r2SCAN predicts that calcium palladium germanide (CaPd2Ge2) [I4/mmm, no. 139] has a plasma frequency along the a axis of 5.3 eV and a ħω_p,c of 5.8 eV.
r2SCAN gives Hf36CSe18 [P3m1] (no spin) a crystallographic density D_x of 11.44 g/cm3, a cohesive energy of 6.05 eV per atom and a total DOS at the Fermi energy of 0.291 per eV per atom.
HSE06 gives TiMoCu6 intermetallic [P4/mmm, no. 123] a D(E) averaged from about 0.2 eV below to about 0.2 eV above E_F of 0.408 states/eV per atom.
r2SCAN predicts that IrSi3As2 [P1, no. 1] (T/K = 600) has a wavenumber below which vibrational modes carry 50% of the heat current of 62 cm⁻¹ and a wavenumber below which vibrational modes carry 90% of the heat current of 108 cm⁻¹.
r2SCAN gives Ni2RhAl3 intermetallic [P4/mmm, no. 123] an absorption cross section per unit volume of a small sphere in water from 400 to 700 nm of 24 μm²/μm³ and an absorption cross section per unit volume of a small sphere in water from 700 to 1350 nm of 6.4 μm²/μm³.
r2SCAN+rVV10 gives cesium rubidium cadmium chloride (CsRb2CdCl5) [I4/mcm, no. 140] a formation energy of -2.03 eV per atom.
r2SCAN predicts that Sr2MgPt3Sn4 [P-4m2] has a wavelength of the reflectance dip of 440 nm and a R_min at the reflectivity dip of 32 %.
r2SCAN predicts that a (210)-oriented surface of lead cadmium uranium oxide (Pb2CdUO8) [Pmmm, no. 47] (remark: perhaps lowered by a distortion) has a surface energy σ of 0.82 J m⁻².
r2SCAN+SOC gives holes in bismuth indium sulfide (BiIn3S6) [P2_1/m, no. 11] a maximum power factor per unit relaxation time (PF/τ) at 300 K of 5.6 ×10¹⁰ W/(m K² s).
HSE06+SOC gives electrons in 4H-SnS2 [P63mc] an absolute Seebeck coefficient S(T = 900 K) at doping level N = 1e+18 cm⁻³ of -641 uV/K, an absolute Seebeck coefficient S(T = 900 K) at doping level N = 1e+19 cm⁻³ of -443 uV/K, an absolute Seebeck coefficient S(T = 900 K) at doping level N = 1e+20 cm⁻³ of -252 uV/K and an absolute Seebeck coefficient S(T = 900 K) at doping level N = 1e+21 cm⁻³ of -104 uV/K.
r2SCAN gives ScZn12 intermetallic [I4/mmm, no. 139] a bare Drude plasma energy of 5.78 eV, a lowest of the three principal unscreened plasma energies of 5.05 eV, a lowest plasmon energy ħω_pl of 12.37 eV, a solar absorptivity of the opaque material of 33 %, a luminous transmittance T_lum for a 10 nm thin film of 10 % and a bandwidth of hyperbolic dispersion of 0.00 eV.
GLLB-SC gives N2O [Pnma, no. 62] (remark: doubtful) a harmonic mean of the directional hole effective masses of 3.410 m₀.